1. OsGa intermetallic (Pm-3m, No. 221): the bands' velocities (r²SCAN, with PBEsol's spin-orbit correction) ħω_p (r2SCAN, incl. any SOC correction) 7.91 eV
2. lanthanum telluride (La3Te4) (I-43d, No. 220): the bands' velocities (r²SCAN, with PBEsol's spin-orbit correction) ħω_p (r2SCAN, incl. any SOC correction) 1.99 eV